Calculated properties

DFT-r2SCAN gives AgGa₂VO₆ (C2/c, No. 15) a me* (DOS) of 3.4 m0, a NC (300 K) of 1.6e+20 cm^-3, an energy offset of the second conduction band from the first of 0.05 eV, an effective mass of holes of 11 m0, a density of states effective mass of holes of 14 m0 and a NV (300 K) of 1.4e+21 cm^-3.
r2SCAN shifted to the HSE06 gap gives K₃EuGe₃O₈(OH)₂ (Pnma, No. 62) a refractive index in the long-wavelength limit of 1.57, an ε∞ of 2.48, a real part of the complex refractive index at 589 nm of 1.59, an optical birefringence (λ → ∞) of 0.045, a 589 nm birefringence of 0.049 and an Abbe number Vd of 62.
r2SCAN + spin-orbit coupling predicts that electrons in Bi4GeSe7 (P-3m1) (remark: The undoped crystal's own electrons and holes change the coefficient by 10 μV/K or more up to 10¹⁸ per cm³ at 300 K, up to 10¹⁹ at 600 K and up to 10¹⁹ at 900 K, and the second set's often at heavier doping and lower temperature too. Those values hang on the gap, and on giving electrons and holes the same relaxation time. r2SCAN usually makes a gap too narrow. HSE06 gives these bands a gap of 0.23 eV) has a Seebeck coefficient (1e+18 cm⁻³ doping, 300 K) of -245 μV/K, a Seebeck coefficient (1e+19 cm⁻³ doping, 300 K) of -115 μV/K and a Seebeck coefficient (1e+20 cm⁻³ doping, 300 K) of -40 μV/K.
r2SCAN+U predicts that Ba₂YCu₃O₆F (Pmmm, No. 47) has a formation enthalpy of -2.3 eV/atom.